DFT results

According to r2SCAN, MnFe3Ga2 (C2/c, No. 15) has a magnetic moment of 9.94 μB/formula unit.
At the r2SCAN+rVV10 level, BiAlTe (Pnma) shows a magnetic moment of 0.00 μB per formula unit.